Calculated properties

[DFT-r2SCAN] Pd2IrAsTe2 (Pnma): volume of the unit cell = 480.5 Å³, number of atoms in the cell = 24, volume per atom = 20.02 Å³
[DFT-r2SCAN] DyMgPd (P-62m): volume of the unit cell = 192.5 Å³, number of atoms in the cell = 9
[MACE-MPA-0+D3(BJ) (machine-learned potential)] wurtzite mercury selenide: volume of the unit cell = 118.9 Å³, number of formula units Z = 2
[SCAN] K4Ge(P2S6)2 (C2/c): volume of the unit cell = 2207 Å³, number of formula units Z = 4, volume per atom = 26.27 Å³
[DFT-r2SCAN] (H3O)K(HSO4)2 (P2_1/c): volume of the unit cell (68 atoms) = 794.2 Å³
[DFT-PBEsol] VMnGaC (P-3m1): volume of the unit cell = 90.08 Å³, number of atoms in the cell = 8
[DFT-r2SCAN] Fe2AlSi (Fm-3m): volume of the unit cell (Z = 4) = 170.9 Å³
[DFT-r2SCAN] NaBa2Mg2Sb2As (P63/mmc): volume of the unit cell = 509.4 Å³, number of formula units Z = 2, volume per atom = 31.84 Å³
[DFT-PBEsol] Hg5SSe2Te2 (R3m): volume of the unit cell (hexagonal axes) = 908.9 Å³, number of formula units Z = 3, volume per atom = 30.30 Å³
[DFT-PBEsol] NaSrSb (F-43m): volume of the unit cell = 432.3 Å³, number of formula units Z = 4, volume per atom = 36.03 Å³
[r2SCAN+U] Mn2CrOsO6 (R3): volume of the unit cell (hexagonal axes) = 318.9 Å³, number of formula units Z = 3
[DFT-r2SCAN] AlMoO3 (P-31m): volume of the unit cell = 117.1 Å³, number of formula units Z = 2
[DFT (LDA)] TaMoAsP (Imm2): volume of the unit cell (8 atoms) = 122.6 Å³
[DFT-r2SCAN] Fe2ZnAl (I4/mmm): volume of the unit cell (8 atoms) = 101.8 Å³, volume per atom = 12.72 Å³
[MACE-MPA-0 (machine-learned potential)] ordered Si0.5Ge0.25Sn0.25 (R3m): volume of the unit cell (hexagonal axes, 12 atoms) = 293.0 Å³, volume per atom = 24.41 Å³
[DFT-PBEsol] Sr2IrO4 (I4/mmm): volume of the unit cell (14 atoms) = 191.9 Å³
[PET-OMat-S (machine-learned potential)] Hf2CSb (P6_3/mmc): volume of the unit cell (8 atoms) = 139.8 Å³
[DFT-HSE06] beta-sodium ferrite: volume of the unit cell = 218.1 Å³, number of atoms in the cell = 16, volume per atom = 13.63 Å³
[DFT-r2SCAN] MnIr2Ge (Fm-3m): volume of the unit cell = 225.5 Å³, number of formula units Z = 4
[DFT-r2SCAN] CrFeP (P-62m): volume of the unit cell = 103.9 Å³, number of formula units Z = 3
[DFT-r2SCAN] SrRh4As3 (P4/mmm): volume of the unit cell (Z = 1) = 145.1 Å³
[rev-vdW-DF2] Mo3TaSe6Te2 (P2/m): volume of the unit cell = 272.0 Å³, number of formula units Z = 1
[DFT-r2SCAN] TaTiCo6 (Pmm2) (remark: doubtful): volume of the unit cell = 96.54 Å³, number of atoms in the cell = 8
[EAM (force field)] Co2PdNi (Pmmm): volume of the unit cell (Z = 1) = 48.74 Å³